DFT results

With r²SCAN+rVV10, we obtain for a P3121 IrGe4(0001)/P63/mmc MoS2(0001) junction a shortest distance across of 2.40 Å and an interface dipole of -0.134 eV.
With r²SCAN+rVV10, we obtain for R-3m HgIn(10-14) on I41/amd ZrSiO4(110) a shortest distance across of 2.28 Å and an interface dipole of -0.12 eV.
Calculations on a Pm-3m VIr3(111)/Cmc21 Al4CO4(110) junction with r²SCAN+rVV10 yield a shortest distance across of 1.81 Å and an interface dipole of 0.28 eV.
Calculations on a Fm-3m ZrB12(110)/P3121 Te(10-10) junction with r²SCAN+rVV10 yield a shortest distance across of 2.20 Å and an interface dipole of 0.24 eV.
With r²SCAN+rVV10, we obtain for a P63/mmc Ti(0001)/4H SiC(10-10) junction a shortest distance across of 2.19 Å and an interface dipole of 0.0518 eV.
Calculations on Cmcm HfSi2(010) on Cmcm AgCuS(010) with r²SCAN+rVV10 yield a shortest distance across of 2.40 Å and an interface dipole of -1.22 eV.
With r²SCAN+rVV10, we obtain for a Pm-3m Ni3Si(110)/I-42d CuInTe2(110) junction a shortest distance across of 2.40 Å and an interface dipole of -0.32 eV.
Calculations on an Imm2 Cu2SnTe3(101)/Pnma Ca3SiO(110) junction with r²SCAN+rVV10 yield a shortest distance across of 2.28 Å and an interface dipole of 1.78 eV.
Calculations on I4/mcm W2B(101) on P63mc AlN(11-20) with r²SCAN+rVV10 yield a shortest distance across of 1.56 Å and an interface dipole of 0.830 eV.
Calculations on Cmcm BaPd(010) on P-4m2 InGaP2(001) [zincblende (100)] with r²SCAN+rVV10 yield a shortest distance across of 2.26 Å and an interface dipole of -2.66 eV.
Calculations on a Fm-3m Pt(110)/Fm-3m Mg2Si(111) junction with r²SCAN+rVV10 yield a shortest distance across of 2.34 Å and an interface dipole of 2.32 eV.
With r²SCAN+rVV10, we obtain for a P63/mmc Ru(10-10)/Pnnm FeAs2(010) junction a shortest distance across of 2.32 Å and an interface dipole of -0.06 eV.
Calculations on a Pm-3m SrTl(110)/P-3m1 CaZn2P2(10-11) junction with r²SCAN+rVV10 yield a shortest distance across of 2.70 Å and an interface dipole of -0.122 eV.
With r²SCAN+rVV10, we obtain for a P-62m TaN(11-20)/I4/mmm K2HgO2(001) junction a shortest distance across of 2.82 Å.
Calculations on a P-62m Pd2Si(0001)/P-3m1 HfSe2(0001) junction with r²SCAN+rVV10 yield a shortest distance across of 2.58 Å and an interface dipole of -0.51 eV.
With r²SCAN+rVV10, we obtain for an I41md TaAs(001)/Im-3m Ta(110) junction a shortest distance across of 2.62 Å.